Simulation summary

Compound & Symmetry & Method & Result \\
\hline
C15 TmPt$_{2}$ & - & GGA-PBEsol & volume of the unit cell 428.9 Å³; number of atoms in the cell 24 \\
ZrTi$_{2}$VSi$_{4}$ & Pmm2 & PET-MAD-S 1.6 (machine-learned potential) & volume of the unit cell (8 atoms) 122.7 Å³ \\